Computed values

orthorhombic BrI (Cmcm, #63) by PET-OMAD-S+D3(BJ) (machine-learned potential) => volume per atom 32.4 Å³/atom